Simulation summary

monoclinic GaTe (space group No. 12) was studied in DFT-PBE, where its volume of the unit cell (Z = 12) equals 827.3 Å³. Within PET-OMat-S (machine-learned potential), Ni3Sn4 (space group No. 12) is found to have a conventional cell volume of 254.8 Å³ and a number of formula units Z of 2. Within r2SCAN+D3(BJ), Sb4SSeTe4 (space group Cm) is found to have a conventional cell volume (20 atoms) of 604.7 Å³ and a volume per atom of 30.24 Å³. In3Sn5 (space group No. 47) was studied in DFT (LDA), where its conventional cell volume equals 205.6 Å³ and its number of formula units Z equals 1.